Simulation summary

[r²SCAN] InGa₃Al₃Sb₇ (R3m): cell volume (hexagonal axes, Z = 3) = 1262 Å³